Formula & Space group & Functional & Result \\
\hline
Ba$_4$PdSe$_5$ & I4/m, No. 87 & HSE06 & conventional cell volume (20 atoms) 657.4 Å³; volume per atom 32.87 Å³ \\
PbSnI$_6$ & R3, No. 146 & PET-OMAD-S+D3(BJ) (machine-learned potential) & conventional cell volume (hexagonal axes, 24 atoms) 880.6 Å³ \\